zinc-blende SiGe (F-43m) by PBEsol → unit-cell volume 171.6 Å³, number of formula units Z 4
tetragonal ZrO2 by SevenNet-0 (machine-learned potential) → unit-cell volume (Z = 2) 70.51 Å³
AgAlSe2 (P3m1) by PBEsol → unit-cell volume (Z = 1) 83.57 Å³
tetragonal SnPbSTe (P4/mmm) by optB88-vdW → unit-cell volume (4 atoms) 126.1 Å³, volume per atom 31.52 Å³
orthorhombic ZrTaC2 (zirconium tantalum carbide) (Pmmm) by PET-OMAD-S (machine-learned potential) → unit-cell volume 49.39 Å³, number of formula units Z 1
cubic perovskite IrBaO3 by PBE → unit-cell volume (5 atoms) 68.05 Å³
tetragonal Ca9Sb6O2 (I4/m) by r²SCAN+rVV10 → unit-cell volume (Z = 2) 931.3 Å³
CSi3 (R3) by GFN1-xTB (tight binding) → unit-cell volume (hexagonal axes) 573.6 Å³, number of atoms in the cell 36
h-ScN (P63/mmc) by PBE → unit-cell volume 54.07 Å³, number of atoms in the cell 4
tetragonal MgZn2BeTe4 (magnesium zinc beryllium telluride) (I-42m) by HSEsol → unit-cell volume 439.4 Å³, number of formula units Z 2
Mg2BeSe3 (Cc) by HSEsol+SOC → unit-cell volume 538.5 Å³, number of atoms in the cell 24, volume per atom 22.44 Å³
anti-Ruddlesden-Popper Ca4Sb2O (I4/mmm) by SCAN → unit-cell volume 356.7 Å³, number of formula units Z 2
antifluorite Mg2Ge (Fm-3m) by LDA → unit-cell volume (Z = 4) 248.9 Å³
RuPdNi2B2 (Fmm2) by SevenNet-0 (machine-learned potential) → unit-cell volume 250.4 Å³, number of formula units Z 4
NiSiSe (Pca21) by r²SCAN+rVV10 → unit-cell volume (12 atoms) 182.8 Å³
trigonal Ca4Pd2Ag3 intermetallic (P-3m1) by r2SCAN → unit-cell volume (9 atoms) 205.7 Å³
orthorhombic Mg5Cd2Se7 (magnesium cadmium selenide) (Immm) by r2SCAN → unit-cell volume (28 atoms) 595.1 Å³
monoclinic NaGaCr2O8 (sodium gallium chromium oxide) (C2/m) by PBEsol → unit-cell volume (Z = 2) 319.3 Å³
cubic HfSr2SiO6 (Fm-3m) by r2SCAN → unit-cell volume 463.6 Å³, number of formula units Z 4, volume per atom 11.59 Å³
monoclinic MoP2O8 (C2) by r²SCAN+U → unit-cell volume 277.6 Å³, number of atoms in the cell 22
hexagonal FeF3 (iron fluoride) (P6322) by r²SCAN+U → unit-cell volume 94.24 Å³, number of atoms in the cell 8, volume per atom 11.78 Å³
tetragonal AcOAt (P4/nmm) by r²SCAN+rVV10 → unit-cell volume (6 atoms) 177.5 Å³
CGe8Si3 (P3m1) by GFN1-xTB (tight binding) → unit-cell volume 258.0 Å³, number of formula units Z 1, volume per atom 21.50 Å³
AgSc2AsSe2 (I-4m2) by r²SCANh → unit-cell volume (Z = 2) 333.6 Å³, volume per atom 27.80 Å³
cubic Ru15Os16IrSi32 (ruthenium osmium iridium silicide) (Im-3m) by r2SCAN → unit-cell volume 1604 Å³, number of formula units Z 2, volume per atom 12.53 Å³
orthorhombic Fe2CuS3 by MS2 → unit-cell volume 437.3 Å³, number of formula units Z 4
trigonal KAgPbF6 (potassium silver lead fluoride) (P312) by optB88-vdW → unit-cell volume 168.3 Å³, number of formula units Z 1
clinopyroxene MgGeO3 by rigid-ion Morse (force field) → unit-cell volume (Z = 8) 464.2 Å³, volume per atom 11.61 Å³
hexagonal ScW3N6 (scandium tungsten nitride) (P63/mcm) by r2SCAN → unit-cell volume (20 atoms) 238.6 Å³, volume per atom 11.93 Å³
tetragonal BaAu2Si2 (barium gold silicide) (I4/mmm) by r2SCAN → unit-cell volume (10 atoms) 213.3 Å³
rhombohedral TaZrSiN (R3m) by WC → unit-cell volume (hexagonal axes, Z = 3) 173.8 Å³
rhombohedral Bi2LaTe4I (R3m) by optB86b-vdW → unit-cell volume (hexagonal axes) 896.4 Å³, number of atoms in the cell 24